Calculated properties

Q: What does r2SCAN+rVV10 give for rhombohedral P2TeS6 (R3)?
A: The density-of-states mass of conduction electrons is 6.9 m₀, the effective density of states in the conduction band at 300 K is 4.5e+20 cm⁻³, the energy separation to the next conduction band is 0.37 eV, the mh* is 1.6 m₀, the mdh* is 3.1 m₀ and the effective valence band density of states (300 K) is 1.4e+20 cm⁻³.

Q: What does r2SCAN+rVV10 give for hexagonal CeGdH2Br4 (P-6m2)?
A: The cerium 5d occupation number per atom is 1.8, the cerium 4f occupation number per atom is 1.2, the barycentre of the filled part of the Ce 4f band referenced to the valence band edge Ev is -0.39 eV, the gadolinium 5d occupation number per atom is 1.8, the gadolinium 4f occupation number per atom is 7.1 and the barycentre of the filled part of the Gd 4f band referenced to the valence band edge Ev is -5.73 eV.

Task: estimate the HSE06+SOC result for p-type transport in rhombohedral Ga3O3(PO4) (R3m).
Answer: S at carrier concentration 1e+18 cm⁻³ and T = 600 K 825 μV K⁻¹, S at carrier concentration 1e+19 cm⁻³ and T = 600 K 626 μV K⁻¹, S at carrier concentration 1e+20 cm⁻³ and T = 600 K 428 μV K⁻¹ and S at carrier concentration 1e+21 cm⁻³ and T = 600 K 233 μV K⁻¹

Q: What does r2SCAN+rVV10 give for tetragonal TaAs (101) grown on orthorhombic BaPd (010)?
A: The interfacial work of separation is 1.57 J/m^2, the minimum distance across the interface d_min is 2.53 Å and the work function of TaAs minus that of BaPd is 3.33 eV.